When LiVH4P4O14 (P-1, triclinic) is calculated with HSE, the calculated smallest direct gap is 3.62 eV.

When Ca2CrRuO6 (P21/c) is calculated with r2SCAN+U, the closest Ru–O contact distance is 1.95 Å, the closest Cr–O contact distance is 1.96 Å and the closest Ca–O contact distance is 2.32 Å.